In4PbTe3 in I4/mcm was studied in DFT (r2SCAN), where its volume of the unit cell (Z = 4) equals 1004 Å³ and its volume per atom equals 31.38 Å³.

Within rev-vdW-DF2, Sc2AgGa in P4/mmm, #123 is found to have a volume of the unit cell of 76.95 Å³ and a number of formula units Z of 1.

Within DFT (r2SCAN), HfV3Al2C2 in P3m1 is found to have a volume of the unit cell (8 atoms) of 103.7 Å³.

K4CrMoO8 in P2_1/m, #11 was studied in DFT (r2SCAN), where its volume of the unit cell equals 490.3 Å³ and its number of atoms in the cell equals 28.

V2Rh5Ga in Pbam, #55 was studied in DFT (r2SCAN), where its volume of the unit cell (Z = 2) equals 216.8 Å³.

Within DFT (r2SCAN), NaHSeO4 in I-4 is found to have a volume of the unit cell of 165.0 Å³ and a number of atoms in the cell of 14.

Within DFT (r2SCAN), LaRe2B2 in Fddd is found to have a volume of the unit cell of 631.6 Å³ and a number of atoms in the cell of 40.

Pr3Nd2Pt2Bi in Fmm2 was studied in DFT (r2SCAN), where its volume of the unit cell (Z = 8) equals 1865 Å³.

Ta4Fe2NiPdSn4 in I-4 was studied in HSEsol, where its volume of the unit cell equals 419.3 Å³, its number of formula units Z equals 2 and its volume per atom equals 17.47 Å³.

Within r2SCAN+rVV10, orpiment (diarsenic trisulfide) in P2_1/c, #14 is found to have a volume of the unit cell of 472.2 Å³ and a number of formula units Z of 4.

K2Zr(PO4)2 in P-3, #147 was studied in DFT (r2SCAN), where its volume of the unit cell equals 209.7 Å³ and its number of formula units Z equals 1.

Y2GaIn2As in Amm2, #38 was studied in CHGNet 0.3.0 (machine-learned potential), where its volume of the unit cell equals 288.7 Å³ and its number of atoms in the cell equals 12.

Within PBEsol+D3, Mg4Pb in P-3m1 is found to have a volume of the unit cell (5 atoms) of 116.5 Å³ and a volume per atom of 23.30 Å³.

YCo2Ni2Sn in Cmmm, #65 was studied in hybrid DFT (HSE06), where its volume of the unit cell equals 193.0 Å³ and its number of atoms in the cell equals 12.

Pb3SSeTe in P3m1 was studied in DFT (r2SCAN), where its volume of the unit cell equals 181.1 Å³ and its number of atoms in the cell equals 6.

YSnN2 in R-3m, #166 was studied in optB88-vdW, where its volume of the unit cell (hexagonal axes) equals 183.1 Å³, its number of formula units Z equals 3 and its volume per atom equals 15.26 Å³.

Within PET-OMat-S (machine-learned potential), stannite-type Zn2CuInS4 is found to have a volume of the unit cell of 335.0 Å³ and a number of atoms in the cell of 16.

Within DFT-PBEsol, BaSrICl3 in R3m, #160 is found to have a volume of the unit cell (hexagonal axes) of 609.0 Å³ and a number of formula units Z of 3.

Ca6Al2N in C2/m, #12 was studied in DFT (r2SCAN), where its volume of the unit cell equals 499.3 Å³, its number of formula units Z equals 2 and its volume per atom equals 27.74 Å³.

Sr2Cu2ZnO2S2 in I4/mmm, #139 was studied in hybrid DFT (HSE06), where its volume of the unit cell equals 285.7 Å³ and its number of atoms in the cell equals 18.

Within DFT-PBEsol, Pt4MgGa5 in Cm, #8 is found to have a volume of the unit cell (20 atoms) of 328.0 Å³ and a volume per atom of 16.40 Å³.

Within hybrid DFT (HSE06), BaSrBiTaO6 in Cm, #8 is found to have a volume of the unit cell of 305.0 Å³ and a number of formula units Z of 2.

Within PET-MAD-S 1.6 (machine-learned potential), Rh2CdPb3 in Fmmm, #69 is found to have a volume of the unit cell (Z = 4) of 564.6 Å³.

CoPt2RuSi4 in Pm, #6 was studied in DFT (r2SCAN), where its volume of the unit cell equals 110.4 Å³ and its number of formula units Z equals 1.

Within optPBE-vdW, Ba3SrO4 in Cmmm is found to have a volume of the unit cell of 330.4 Å³, a number of atoms in the cell of 16 and a volume per atom of 20.65 Å³.

Within r2SCAN+rVV10, tin tetrafluoride in I4/mmm, #139 is found to have a volume of the unit cell of 126.6 Å³, a number of formula units Z of 2 and a volume per atom of 12.66 Å³.

Within PET-OMat-S (machine-learned potential), MgGaAlS3Se in P1 is found to have a volume of the unit cell of 165.1 Å³ and a number of formula units Z of 1.

Within DFT (r2SCAN), Cu2CdPbS3Te in Cm, #8 is found to have a volume of the unit cell of 386.1 Å³ and a number of formula units Z of 2.

Ge2ZrNbO6 in Pmm2, #25 was studied in SevenNet-l3i5 (machine-learned potential), where its volume of the unit cell (10 atoms) equals 144.2 Å³ and its volume per atom equals 14.42 Å³.

BaBi2Sc2S7 in R32 was studied in SevenNet-l3i5 (machine-learned potential), where its volume of the unit cell (hexagonal axes) equals 1343 Å³ and its number of formula units Z equals 3.

Nb6VAl in Cmmm, #65 was studied in AM05, where its volume of the unit cell equals 266.3 Å³, its number of atoms in the cell equals 16 and its volume per atom equals 16.65 Å³.

Ti4NbCN4 in P6_3/mmc, #194 was studied in DFT (r2SCAN), where its volume of the unit cell (20 atoms) equals 197.0 Å³.